Simulation summary

Q: What does r²SCAN+U+rVV10 give for CoNaKCl4 (No. 11)?
A: The electron mass 12° off the c-axis is 45 m₀.

Q: What does r²SCAN with HSE06 band edges give for Al_Zn in ZnRb2H4 (No. 62)?
A: The ε(+/0) − Ev is 4.00 eV, the donor ionization energy (+/0) is 1.19 eV, the acceptor ionization energy (0/-) is 4.41 eV and the Ec − ε(0/-) is 0.78 eV.

Task: estimate the r²SCAN+rVV10 result for a film of K2O(110) (Fm-3m) on InOF(011) (Fddd).
Answer: work of separation per unit area 1.31 J m⁻², shortest distance across the interface 2.03 Å and interfacial dipole energy -1.78 eV

Q: What does r2SCAN meta-GGA give for In2Au2Y (No. 59)?
A: The D(EF) is 0.24 per eV per atom.

Q: What does r2SCAN meta-GGA give for GaPt2Ca5 (No. 140)?
A: The width of the hyperbolic frequency range is 0.00 eV and the mean interband ε″ (800–2500 nm) is 33.

Q: What does r2SCAN meta-GGA give for WCoRh2 (Amm2)?
A: The net spin moment is 0.00 μB/atom.

Q: What does HSE06 hybrid DFT give for MnMg2LiO4 (No. 119)?
A: The maximum magnitude of the atomic-sphere moment μ(Mn) is 3.38 Bohr magnetons.

Task: estimate the AFQMC on cohesion (with the RPA's size correction) result for Be3ZnSe4 (No. 215).
Answer: E_coh (AFQMC) 3.738 eV/atom and ratio of the correlation contribution to the total cohesive energy 31 %

Task: estimate the r2SCAN meta-GGA result for Sn2Zn (No. 12).
Answer: E_f 0.25 eV/atom

Q: What does r2SCAN meta-GGA give for Ti11MgB24 (No. 166)?
A: The net spin moment is 0.00 μB/atom.

Task: estimate the HSE06 hybrid DFT result for NaAgSe (Cmme) (on the lattice of NaAgS).
Answer: calculated direct band gap 3.167 eV

Task: estimate the r2SCAN meta-GGA result for the (110) surface of A15 Mo3Ge (Pm-3n) (ending in Ge over Mo and, on the other side, ending in Mo over Mo and Mo).
Answer: mean E_surf 2.62 J m⁻² and half the trace of the mean surface stress tensor (tensile positive) 3.3 N/m

Q: What does r2SCAN meta-GGA give for Al2Fe3La (No. 191)?
A: The net spin moment is 0.00 μB/atom.

Q: What does r2SCAN meta-GGA give for RhNbTa4 (No. 65)?
A: The ρa(300 K) is 10 μΩ cm, the ρb(300 K) is 21 μΩ cm and the electrical resistivity along the c axis at 300 K is 11 μΩ cm.

Q: What does r2SCAN meta-GGA give for the Ba3Sb2P(11-20) surface (No. 189)?
A: The surface energy is 0.51 J m⁻².

Q: What does r2SCAN meta-GGA give for ZnGe14Si17 (No. 6)?
A: The principal EFG component Vzz at the Zn site is -5.95 ×10²¹ V/m², the zinc electric field gradient (EFG) asymmetry parameter is 0.97, the absolute value of the nuclear quadrupole coupling constant of zinc is 17.5 MHz and the highest Zn NQR frequency is 4.66 MHz.